Simulation summary

compound	symmetry	case	functional	result
rhombohedral Pd2Si	R-3m	-	MACE-MPA-0 (machine-learned potential)	lowest optical phonon at the zone centre (negative if imaginary) 110.9 cm⁻¹
orthorhombic AsBePSn	I212121	C replacing As (C_As)	r2SCAN with HSE06 band edges	transition level above valence band (0/-1) 0.03 eV; transition level below conduction band (0/-1) 1.35 eV
orthorhombic As3Fe5Sr	Cmcm	-	r2SCAN	electrons per atom (filled shells, Fe 3d) 6.7; band centre from the Fermi level (filled shells, Fe 3d) -3.06 eV; electrons per atom (filled shells, As 4s) 1.7; band centre from the Fermi level (filled shells, As 4s) -12.16 eV; electrons per atom (filled shells, As 4p) 4.3; band centre from the Fermi level (filled shells, As 4p) -4.24 eV
tetragonal La2Mn2O3Te2	I4/mmm	-2.4% biaxial strain in the (100) plane, other dimensions held	HSE06	lowest optical phonon at the zone centre (negative if imaginary) 70.64 cm⁻¹
rhombohedral Co3Mn3S8	R-3m	-	r2SCAN	magnetisation 0.20 T; spin polarisation at Fermi level 77 %
BeP2	I41/amd	-	HSE06	volume 15.5 Å³/atom
cubic CoNi2Zn	Fm-3m	double counting: fixed, kelvin: 600	PBEsol+DMFT at 600 K with a fixed double counting, paramagnetic	paramagnet's gap by DMFT 0.0 eV; paramagnet's largest lasting local moment along one axis by DMFT 1.70 μB; largest instantaneous local moment along one axis by DMFT 1.87 μB
triclinic Ca2CrN3	P-1	-	r2SCAN	isochoric specific heat at 298 K 0.647 J/(g K)